First-principles data

r²SCAN run on C49 HfSi2 (space group Cmcm) finished: energy liberated by reaction with solid Al = 0.02 eV per Al atom, weight gain in the first step of aluminum uptake = 34.5 %